Computed values

LaPdGa4 (Cmcm, no. 63) by DFT-r2SCAN => colour parameter L* 85, CIELAB a* (+ red, − green) 0.00, CIELAB b* 3, C* 3
Y3Ag2Ga4 (C2/m, no. 12) by DFT-r2SCAN => colour parameter L* 77, CIELAB a* (+ red, − green) 0.00, CIELAB b* 6, C* 6
CaNi2Si (Pmmn, no. 59) by DFT-r2SCAN => colour parameter L* 79, CIELAB a* (+ red, − green) -1, CIELAB b* 8, C* 8
Zr4Al3 (P6/mmm, no. 191) by DFT-r2SCAN => colour parameter L* 82, CIELAB a* (+ red, − green) 0.00, CIELAB b* 4, C* 4